Simulation summary

r²SCAN gives orthorhombic GaGe3Zr2 (Amm2) a plasma frequency of 3.86 eV, a root-mean-square Fermi velocity of 6.38 ×10⁵ m/s, a resistivity–mean free path product (ρλ) of 22.4 ×10⁻¹⁶ Ω m², a lowest free-carrier plasma energy of 2.90 eV, a highest plasma frequency ωp in any direction of 4.96 eV and a best-axis ρλ of 14.7 ×10⁻¹⁶ Ω m². r²SCAN gives orthorhombic Co3Ga2Ge (Cmmm) a plasma frequency of 5.51 eV, a root-mean-square Fermi velocity of 6.30 ×10⁵ m/s, a resistivity–mean free path product (ρλ) of 10.5 ×10⁻¹⁶ Ω m², a lowest free-carrier plasma energy of 5.17 eV, a highest plasma frequency ωp in any direction of 5.73 eV and a best-axis ρλ of 9.82 ×10⁻¹⁶ Ω m². r²SCAN gives monoclinic AgAl2Zn6 (C2/m) a plasma frequency of 6.85 eV, a root-mean-square Fermi velocity of 12.0 ×10⁵ m/s, a resistivity–mean free path product (ρλ) of 13.2 ×10⁻¹⁶ Ω m², a lowest free-carrier plasma energy of 6.44 eV, a highest plasma frequency ωp in any direction of 7.28 eV and a best-axis ρλ of 11.9 ×10⁻¹⁶ Ω m². r²SCAN gives tetragonal AlGeNi14 (P4/mmm) a plasma frequency of 4.12 eV, a root-mean-square Fermi velocity of 2.48 ×10⁵ m/s, a resistivity–mean free path product (ρλ) of 10.2 ×10⁻¹⁶ Ω m², a lowest free-carrier plasma energy of 3.71 eV, a highest plasma frequency ωp in any direction of 4.32 eV and a best-axis ρλ of 9.58 ×10⁻¹⁶ Ω m². r²SCAN predicts that orthorhombic Co3Ni3Ta2 (Pmmm) has a plasma frequency of 2.90 eV, a root-mean-square Fermi velocity of 2.64 ×10⁵ m/s, a resistivity–mean free path product (ρλ) of 21.3 ×10⁻¹⁶ Ω m², a lowest free-carrier plasma energy of 2.70 eV, a highest plasma frequency ωp in any direction of 3.06 eV and a best-axis ρλ of 17.3 ×10⁻¹⁶ Ω m². r²SCAN predicts that YPt6Sn (P4/mmm) has a plasma frequency of 3.77 eV, a root-mean-square Fermi velocity of 4.20 ×10⁵ m/s, a resistivity–mean free path product (ρλ) of 16.9 ×10⁻¹⁶ Ω m², a lowest free-carrier plasma energy of 3.71 eV, a highest plasma frequency ωp in any direction of 3.87 eV and a best-axis ρλ of 16.0 ×10⁻¹⁶ Ω m². r²SCAN gives tetragonal Hg2In2Sr (I4/mmm) a plasma frequency of 5.77 eV, a root-mean-square Fermi velocity of 9.70 ×10⁵ m/s, a resistivity–mean free path product (ρλ) of 14.7 ×10⁻¹⁶ Ω m², a lowest free-carrier plasma energy of 5.05 eV, a highest plasma frequency ωp in any direction of 6.10 eV and a best-axis ρλ of 13.3 ×10⁻¹⁶ Ω m². r²SCAN predicts that La2Pt4Al5 (Fmmm) has a plasma frequency of 3.62 eV, a root-mean-square Fermi velocity of 5.33 ×10⁵ m/s, a resistivity–mean free path product (ρλ) of 21.1 ×10⁻¹⁶ Ω m², a lowest free-carrier plasma energy of 2.81 eV, a highest plasma frequency ωp in any direction of 4.12 eV and a best-axis ρλ of 17.7 ×10⁻¹⁶ Ω m². r²SCAN predicts that cubic Cu4PtY (F-43m) has a plasma frequency of 4.52 eV, a root-mean-square Fermi velocity of 3.97 ×10⁵ m/s and a resistivity–mean free path product (ρλ) of 11.6 ×10⁻¹⁶ Ω m². r²SCAN gives rhombohedral AgAu2GaSc4 (R-3m) a plasma frequency of 4.62 eV, a root-mean-square Fermi velocity of 5.07 ×10⁵ m/s, a resistivity–mean free path product (ρλ) of 12.2 ×10⁻¹⁶ Ω m², a lowest free-carrier plasma energy of 4.43 eV, a highest plasma frequency ωp in any direction of 4.70 eV and a best-axis ρλ of 11.7 ×10⁻¹⁶ Ω m². r²SCAN predicts that monoclinic AuZn13 (C2/m) has a plasma frequency of 6.15 eV, a root-mean-square Fermi velocity of 10.2 ×10⁵ m/s, a resistivity–mean free path product (ρλ) of 14.5 ×10⁻¹⁶ Ω m², a lowest free-carrier plasma energy of 5.52 eV, a highest plasma frequency ωp in any direction of 7.14 eV and a best-axis ρλ of 11.3 ×10⁻¹⁶ Ω m². r²SCAN gives rhombohedral Au2Ba6PtS (R3) a plasma frequency of 1.17 eV, a root-mean-square Fermi velocity of 2.18 ×10⁵ m/s, a resistivity–mean free path product (ρλ) of 83.1 ×10⁻¹⁶ Ω m², a lowest free-carrier plasma energy of 1.10 eV, a highest plasma frequency ωp in any direction of 1.31 eV and a best-axis ρλ of 69.3 ×10⁻¹⁶ Ω m². r²SCAN predicts that orthorhombic PtRhY2 (Amm2) has a plasma frequency of 4.15 eV, a root-mean-square Fermi velocity of 5.19 ×10⁵ m/s, a resistivity–mean free path product (ρλ) of 15.8 ×10⁻¹⁶ Ω m², a lowest free-carrier plasma energy of 3.49 eV, a highest plasma frequency ωp in any direction of 4.57 eV and a best-axis ρλ of 13.6 ×10⁻¹⁶ Ω m². r2SCAN+rVV10 gives Ag3TiTe4 (P-43m) a plasma frequency of 1.97 eV, a root-mean-square Fermi velocity of 1.99 ×10⁵ m/s and a resistivity–mean free path product (ρλ) of 29.4 ×10⁻¹⁶ Ω m². r²SCAN predicts that hexagonal CoIn2Zr6 (P-62m) has a plasma frequency of 3.31 eV, a root-mean-square Fermi velocity of 3.30 ×10⁵ m/s, a resistivity–mean free path product (ρλ) of 16.5 ×10⁻¹⁶ Ω m², a lowest free-carrier plasma energy of 1.76 eV, a highest plasma frequency ωp in any direction of 5.17 eV and a best-axis ρλ of 7.56 ×10⁻¹⁶ Ω m². r²SCAN gives tetragonal GeNi5Sn (P4/mmm) a plasma frequency of 2.87 eV, a root-mean-square Fermi velocity of 4.59 ×10⁵ m/s, a resistivity–mean free path product (ρλ) of 28.7 ×10⁻¹⁶ Ω m², a lowest free-carrier plasma energy of 2.75 eV, a highest plasma frequency ωp in any direction of 3.09 eV and a best-axis ρλ of 25.4 ×10⁻¹⁶ Ω m². r²SCAN predicts that orthorhombic CuHfIrRh (Pmmm) has a plasma frequency of 4.25 eV, a root-mean-square Fermi velocity of 3.27 ×10⁵ m/s, a resistivity–mean free path product (ρλ) of 10.4 ×10⁻¹⁶ Ω m², a lowest free-carrier plasma energy of 3.24 eV, a highest plasma frequency ωp in any direction of 4.94 eV and a best-axis ρλ of 7.98 ×10⁻¹⁶ Ω m². r²SCAN gives Ba2Sr3Zn4 (P21/c) a plasma frequency of 1.65 eV, a root-mean-square Fermi velocity of 2.14 ×10⁵ m/s, a resistivity–mean free path product (ρλ) of 42.4 ×10⁻¹⁶ Ω m², a lowest free-carrier plasma energy of 1.54 eV, a highest plasma frequency ωp in any direction of 1.71 eV and a best-axis ρλ of 38.6 ×10⁻¹⁶ Ω m². r²SCAN predicts that TiCrC (P-62m) has a plasma frequency of 2.07 eV, a root-mean-square Fermi velocity of 2.82 ×10⁵ m/s, a resistivity–mean free path product (ρλ) of 34.6 ×10⁻¹⁶ Ω m², a lowest free-carrier plasma energy of 2.04 eV, a highest plasma frequency ωp in any direction of 2.14 eV and a best-axis ρλ of 33.2 ×10⁻¹⁶ Ω m². r²SCAN gives tetragonal MoPd3Pt4 (I4/mmm) a plasma frequency of 4.34 eV, a root-mean-square Fermi velocity of 3.57 ×10⁵ m/s, a resistivity–mean free path product (ρλ) of 10.4 ×10⁻¹⁶ Ω m², a lowest free-carrier plasma energy of 3.62 eV, a highest plasma frequency ωp in any direction of 4.66 eV and a best-axis ρλ of 9.21 ×10⁻¹⁶ Ω m². r²SCAN predicts that CrGeAsO (Pmc21) has a plasma frequency of 4.67 eV, a root-mean-square Fermi velocity of 6.53 ×10⁵ m/s, a resistivity–mean free path product (ρλ) of 17.3 ×10⁻¹⁶ Ω m², a lowest free-carrier plasma energy of 0.98 eV, a highest plasma frequency ωp in any direction of 7.86 eV and a best-axis ρλ of 6.57 ×10⁻¹⁶ Ω m². r²SCAN gives orthorhombic Ag3AlGa (Cmcm) a plasma frequency of 6.26 eV, a root-mean-square Fermi velocity of 10.2 ×10⁵ m/s, a resistivity–mean free path product (ρλ) of 13.8 ×10⁻¹⁶ Ω m², a lowest free-carrier plasma energy of 5.31 eV, a highest plasma frequency ωp in any direction of 6.83 eV and a best-axis ρλ of 12.2 ×10⁻¹⁶ Ω m². r²SCAN predicts that cubic Ca4P6Rh7 (Im-3m) has a plasma frequency of 1.91 eV, a root-mean-square Fermi velocity of 2.27 ×10⁵ m/s and a resistivity–mean free path product (ρλ) of 33.1 ×10⁻¹⁶ Ω m². r²SCAN gives Ba5Mg4Au4 (I4/m) a plasma frequency of 2.94 eV, a root-mean-square Fermi velocity of 3.75 ×10⁵ m/s, a resistivity–mean free path product (ρλ) of 22.8 ×10⁻¹⁶ Ω m², a lowest free-carrier plasma energy of 2.57 eV, a highest plasma frequency ωp in any direction of 3.55 eV and a best-axis ρλ of 16.7 ×10⁻¹⁶ Ω m².